1. monoclinic Bi3CuS5 (C2/m, monoclinic): HSE06 + SOC ratio of electrical conductivity to relaxation time at 300 K without doping 0.0017 ×10¹⁸ per Ω m s, ratio of electrical conductivity to relaxation time at 600 K without doping 0.14 ×10¹⁸ per Ω m s, ratio of electrical conductivity to relaxation time at 900 K without doping 0.75 ×10¹⁸ per Ω m s
2. monoclinic As2Se2S (C2/m, monoclinic): HSE06 + SOC intrinsic σ/τ along the most conductive axis at 600 K 0.00012 ×10¹⁸ per Ω m s, intrinsic σ/τ along the most conductive axis at 900 K 0.011 ×10¹⁸ per Ω m s, undoped σ/τ along the second-best conducting axis at 600 K 6.1e-05 ×10¹⁸ per Ω m s, undoped σ/τ along the second-best conducting axis at 900 K 0.0050 ×10¹⁸ per Ω m s, undoped electrical conductivity over relaxation time along the third principal axis at 600 K 1.4e-05 ×10¹⁸ per Ω m s, undoped electrical conductivity over relaxation time along the third principal axis at 900 K 0.0012 ×10¹⁸ per Ω m s
3. Ag2ZnSnTeS3 (Cm): r²SCAN + SOC (remark: The undoped crystal's own electrons and holes change the coefficient by 10 μV/K or more up to 10¹⁹ per cm³ at 600 K and up to 10²⁰ at 900 K, and the second set's often at heavier doping and lower temperature too. Those values, of which some even have their sign reversed, hang on the gap, and on giving electrons and holes the same relaxation time. r2SCAN usually makes a gap too narrow. HSE06 gives these bands a gap of 0.89 eV) ratio of electrical conductivity to relaxation time at 300 K without doping 0.0027 ×10¹⁸ per Ω m s, ratio of electrical conductivity to relaxation time at 600 K without doping 0.22 ×10¹⁸ per Ω m s, ratio of electrical conductivity to relaxation time at 900 K without doping 1.1 ×10¹⁸ per Ω m s
4. triclinic Sr2Sn(Se4)(OH)6·6H2O (P-1, triclinic): r²SCAN + SOC (remark: The undoped crystal's own electrons and holes change the coefficient by 10 μV/K or more up to 10¹⁸ per cm³ at 600 K and up to 10¹⁹ at 900 K, and the second set's often at heavier doping and lower temperature too. Those values, of which some even have their sign reversed, hang on the gap, and on giving electrons and holes the same relaxation time. r2SCAN usually makes a gap too narrow. HSE06 gives these bands a gap of 1.45 eV) intrinsic σ/τ along the most conductive axis at 600 K 0.012 ×10¹⁸ per Ω m s, intrinsic σ/τ along the most conductive axis at 900 K 0.26 ×10¹⁸ per Ω m s, undoped σ/τ along the second-best conducting axis at 600 K 0.0036 ×10¹⁸ per Ω m s, undoped σ/τ along the second-best conducting axis at 900 K 0.068 ×10¹⁸ per Ω m s, undoped electrical conductivity over relaxation time along the third principal axis at 600 K 3.4e-05 ×10¹⁸ per Ω m s, undoped electrical conductivity over relaxation time along the third principal axis at 900 K 0.00062 ×10¹⁸ per Ω m s
5. tetragonal magnesium indium telluride (MgIn2Te4) (I-4, tetragonal): r²SCAN + SOC intrinsic a-axis conductivity normalised by the relaxation time τ at 900 K 0.00076 ×10¹⁸ per Ω m s, undoped electrical conductivity over relaxation time along the c axis at 900 K 0.00049 ×10¹⁸ per Ω m s
6. orthorhombic Ge2SeS (Pmc21, orthorhombic): HSE06 + SOC ratio of electrical conductivity to relaxation time at 900 K without doping 0.0013 ×10¹⁸ per Ω m s
7. orthorhombic Ba3SrSi2 (Pmc21, orthorhombic): HSE06 + SOC ratio of electrical conductivity to relaxation time at 300 K without doping 1.1e-05 ×10¹⁸ per Ω m s, ratio of electrical conductivity to relaxation time at 600 K without doping 0.011 ×10¹⁸ per Ω m s, ratio of electrical conductivity to relaxation time at 900 K without doping 0.15 ×10¹⁸ per Ω m s
8. hexagonal calcium digermanide (CaGe2) (P63mc, hexagonal): HSE06 + SOC ratio of electrical conductivity to relaxation time at 300 K without doping 52 ×10¹⁸ per Ω m s, ratio of electrical conductivity to relaxation time at 600 K without doping 53 ×10¹⁸ per Ω m s, ratio of electrical conductivity to relaxation time at 900 K without doping 56 ×10¹⁸ per Ω m s